With r2SCAN+rVV10, we obtain for La4Ir2Ag (space group R-3m) an Ag quadrupolar asymmetry parameter ηQ of 0.00.
With r2SCAN meta-GGA, we obtain for Ti2CoNiIr2Ga2 (space group P-4m2) a Ga quadrupolar asymmetry parameter ηQ of 0.83, a Ga NQCC (absolute value) of 0.986 MHz and a highest zero-field quadrupole resonance frequency of the Ga nuclei of 0.546 MHz.
Calculations on Na5AmO6 (space group C2/m) with r2SCAN meta-GGA yield an Am quadrupolar asymmetry parameter ηQ of 0.29.
With r2SCAN meta-GGA, we obtain for TaFe2Ir (space group P4/mmm) a Ta quadrupolar asymmetry parameter ηQ of 0.00 and a principal component of the electric field gradient at the iron site of 5.22 ×10²¹ V/m².
Calculations on AcAu3Sc4O12 (space group Im-3) with r2SCAN meta-GGA yield an O quadrupolar asymmetry parameter ηQ of 0.18, an O NQCC (absolute value) of 7.34 MHz and a highest zero-field quadrupole resonance frequency of the O nuclei of 2.19 MHz.
With r2SCAN meta-GGA, we obtain for LaScPt (space group P4/nmm) a La quadrupolar asymmetry parameter ηQ of 0.00, a principal component of the electric field gradient at the scandium site of 2.03 ×10²¹ V/m² and a Sc quadrupolar asymmetry parameter ηQ of 0.00.
With r2SCAN meta-GGA, we obtain for ZrPdGa (space group P-6m2) a Ga quadrupolar asymmetry parameter ηQ of 0.00, a Ga NQCC (absolute value) of 44.9 MHz and a highest zero-field quadrupole resonance frequency of the Ga nuclei of 22.4 MHz.
With r2SCAN meta-GGA, we obtain for Ni4InSb12 (space group Im-3) a Sb quadrupolar asymmetry parameter ηQ of 0.72, a Sb NQCC (absolute value) of 135 MHz and a highest zero-field quadrupole resonance frequency of the Sb nuclei of 37.4 MHz.
With r2SCAN meta-GGA, we obtain for LiYbAlF6 (space group P-31c) a F quadrupolar asymmetry parameter ηQ of 0.42.
Calculations on Sc(BH4)3 (space group Fm-3c) with r2SCAN meta-GGA yield a H quadrupolar asymmetry parameter ηQ of 0.22, a H NQCC (absolute value) of 0.119 MHz and a highest zero-field quadrupole resonance frequency of the H nuclei of 0.096 MHz.
With r2SCAN meta-GGA, we obtain for Ti4AuC2Bi (space group P-6m2) a C quadrupolar asymmetry parameter ηQ of 0.00, a principal component of the electric field gradient at the bismuth site of -61.6 ×10²¹ V/m², a Bi quadrupolar asymmetry parameter ηQ of 0.00, a Bi NQCC (absolute value) of 628 MHz and a highest zero-field quadrupole resonance frequency of the Bi nuclei of 105 MHz.